Computed values

* NdZn2Ga2 (space group I4/mmm): anisotropic Eliashberg theory in r2SCAN anisotropic Migdal–Eliashberg critical temperature T_c calculated with r²SCAN 0.0 K
* cubic Sm₄RhTl (space group F-43m): anisotropic Eliashberg theory in r2SCAN anisotropic Migdal–Eliashberg critical temperature T_c calculated with r²SCAN 0.6 K